DFT results

Q: What does r2SCAN+rVV10 give for electron self-trapping in SrCaMgSbAs [Cmc2_1] (remark: no self-trapped carrier was found)?
A: The energy gain upon self-trapping is 0.00 eV.

Task: estimate the HSE06 result for Ti interstitial migration in SiC (silicon carbide) [F-43m] (3C, q=+4).
Answer: 3D migration barrier 3.65 eV

Task: estimate the r²SCAN result for SrLaAgSi3 [Fmmm].
Answer: worst-axis ρ_0λ 42.8 ×10⁻¹⁶ Ω m²

Task: estimate the PBEsol result for AgNiZn2 [P4/mmm].
Answer: B_0 140 GPa

Task: estimate the HSE06 result for PbCu3TeO7 [Pnma].
Answer: calculated energy band gap 2.67 eV

Task: estimate the r²SCAN result for MnPd4Au7 [P-1].
Answer: formation enthalpy -0.18 eV atom⁻¹

Q: What does r²SCAN give for Rh2Be2Zn [I4/mmm]?
A: The magnetization M is 0.00 μB per atom.

Q: What does r2SCAN+U give for Mg14CrVO16 [Pmmm]?
A: The second-order elastic constant C44 is 138 GPa, the second-order elastic constant C55 is 135 GPa and the second-order elastic constant C66 is 146 GPa.

Q: What does r²SCAN give for BaLaPd2 [P21/m]?
A: The second-order elastic constant C44 is 17.7 GPa, the second-order elastic constant C55 is 15.7 GPa, the second-order elastic constant C66 is 24.7 GPa, the second-order elastic constant C15 is -0.2 GPa, the second-order elastic constant C25 is -0.7 GPa and the second-order elastic constant C35 is -2.4 GPa.

Task: estimate the r²SCAN result for CuTa2Sb3 [P-4m2].
Answer: a-axis lattice constant 3.755 angstrom, lattice parameter c 8.373 angstrom, theoretical density 11.12 g/cm³ and mean NN distance 2.791 angstrom

Task: estimate the r²SCAN result for Nb3CuAl3Si2 [P-62m].
Answer: 450 nm reflectance 44 %, 550 nm reflectance 46 %, 633 nm reflectance 58 % and 650 nm reflectance 57 %

Task: estimate the r²SCAN result for an YSn3/AlN(000-1) Schottky junction.
Answer: specific interface energy γ_i 0.95 J/m^2